Simulation summary

* LaMg4Ga3 (P4/mmm, #123): DFT-r2SCAN total e–ph coupling constant 0.26, proportion of the total e-ph coupling strength λ carried by the three lowest-lying branches 21 %, SC transition temperature (Tc) 0.00 K, Tc^aniso 0.00 K, Sommerfeld constant γ including the electron-phonon factor (1 + λ) 7.5 mJ/(K² mol of formula units), electronic density of states N(EF) for both spin directions 0.32 per eV per atom